1. Cs3B6H12Se4Br [No. 186], point defect V_H, 6c site (0.43, 0.57, 0.8): HSE06 hybrid DFT transition level ε(+1/0) measured from the VBM 2.28 eV, transition level ε(+1/0) measured down from the CBM 3.34 eV, transition level ε(0/−1) measured from the VBM 4.16 eV, transition level ε(0/−1) measured down from the CBM 1.46 eV
2. glassy HfO2, point defect Re_Hf, averaged over sites: r2SCAN meta-GGA (remark: the same calculation in HSE06 failed its lab check; a learned potential made the glass) transition level ε(+3/+2) measured from the VBM 0.82 eV, transition level ε(+2/+1) measured from the VBM 1.29 eV, transition level ε(+1/0) measured from the VBM 2.21 eV, transition level ε(0/−1) measured from the VBM 2.99 eV
3. W2MoSe6 [No. 187], point defect V_Mo: r²SCAN+rVV10 with HSE06 band edges transition level ε(−2/−3) measured from the VBM 1.01 eV, transition level ε(−2/−3) measured down from the CBM 0.52 eV, transition level ε(−3/−4) measured from the VBM 1.38 eV, transition level ε(−3/−4) measured down from the CBM 0.16 eV
4. BaPr2Sc2O7 [No. 136], point defect Zr_Pr: r²SCAN with HSE06 band edges (remark: 4f levels left out) transition level ε(+1/0) measured from the VBM 4.78 eV, transition level ε(+1/0) measured down from the CBM 0.40 eV